First-principles data

According to r2SCAN+U+rVV10, K2VBr4F2 (I4/mmm) has an energy above the hull (EAH) of 20 meV per atom and a ρ of 3.48 g/cc. At the r2SCAN level, Mg<sub>6</sub>ZnSb (magnesium zinc antimonide) (Amm2) shows an electron population outside the atomic regions per formula unit of 2.60. According to r2SCAN+U+rVV10, MnRb<sub>2</sub>Cl<sub>4</sub>F<sub>2</sub> (I4/mmm) has an average partial charge on rubidium by Bader partitioning of 0.88 e, an average partial charge on manganese by Bader partitioning of 1.87 e, an average partial charge on chlorine by Bader partitioning of -0.57 e and an average partial charge on fluorine by Bader partitioning of -0.68 e. At the r2SCAN level, Ta<sub>5</sub>Nb<sub>6</sub>Sb (tantalum niobium antimonide) (Immm) shows a density of electronic states at ε<sub>F</sub> of 1.15 per eV per atom. At the r2SCAN level, GaZnCu<sub>4</sub>TiSc (P4/mmm) shows a Ga quadrupolar coupling constant C<sub>Q</sub> (absolute value) of 1.63 MHz and a frequency of the uppermost Ga NQR line of 0.815 MHz. According to r2SCAN, the Y-Hf-Ni-Al compound YHfNi<sub>2</sub>Al<sub>4</sub> (Amm2) has a colour parameter L* of 79, a CIE a* of -1, a CIELAB yellow-blue coordinate b* of 5 and a C* (CIELAB color) of 5. At the r2SCAN with HSE06 band edges level, a substitutional Li impurity at the Sr site in SrCa<sub>3</sub>O<sub>4</sub> (strontium calcium oxide) (Pm-3m) (defect formation energy minimized over growth conditions) (remark: further charges may be stable) shows an E<sub>form</sub> at the VBM (q = +1) of 2.06 eV, an E<sub>form</sub> at the VBM (q = 0) of 1.35 eV and an E<sub>form</sub> at the VBM (q = -1) of 2.26 eV. At the r2SCAN+rVV10 level, MgPtSe2 (Immm) shows an ε′(633 nm) of 14 and an ε″(633 nm) of 2.3. At the LDA (VWN) level, USiS (P4/nmm) shows a density of states within about 0.2 eV of the Fermi energy of 1.681 states/eV per atom, a spin polarisation in the vicinity of the Fermi level of 52.51 % and a maximum local spin moment of 1.307 Bohr magnetons. According to r2SCAN+rVV10 with HSE06 band edges, a vacancy on the Se sublattice in MgHgSe<sub>2</sub> (magnesium mercury selenide) (P3m1) (1a (0, 0, 0.63), allowed μ<sub>i</sub> giving the lowest defect ΔH<sub>f</sub>) has an E<sub>form</sub> at the VBM (q = +2) of -0.17 eV, an E<sub>form</sub> at the VBM (q = 0) of 1.04 eV, an E<sub>form</sub> at the VBM (q = -1) of 2.56 eV and an E<sub>form</sub> at the VBM (q = -2) of 4.00 eV. At the r2SCAN level, Ti2VAl (Fm-3m) shows a 450 nm reflectance of 54 %, a 550 nm reflectance of 51 %, a 633 nm reflectance of 48 % and a 650 nm reflectance of 49 %. At the r2SCAN shifted to the HSE06 gap level, GeSi<sub>15</sub> (P-1) shows a calculated absorption onset energy minus bandgap of 1.82 eV, a lowest photon energy with direct absorption coefficient α<sub>dir</sub> ≥ 10 μm⁻¹ of 3.17 eV, an absorption coefficient at 589 nm from direct transitions of 0.069 per μm and a photovoltaic efficiency limit of a 0.5 μm film from direct optical transitions of 3.4 %. At the r2SCAN level, MgHfO3 (R-3) shows a ρ of 7.27 g/cc, an energy relative to the most stable decomposition products of 56 meV per atom and a cohesive energy E<sub>c</sub> of 6.73 eV atom⁻¹. According to r2SCAN, the Ni-Cu-Sn compound NiCu<sub>2</sub>Sn<sub>4</sub> (C2/m) has a bulk modulus B<sub>0</sub> of 90 GPa. At the HISS level, the U-Ni-In compound UNi<sub>2</sub>In (Fm-3m) shows a density of states within about 0.2 eV of the Fermi energy of 0.749 states/eV per atom and an average Fermi velocity of 3.866 10⁵ m/s. At the r2SCAN level, a chemically disordered alloy of Gd<sub>x</sub>Y<sub>1−x</sub>TaO<sub>4</sub> (x = 0.875) (C2/c) shows an E<sub>form</sub> of -3.51 eV atom⁻¹.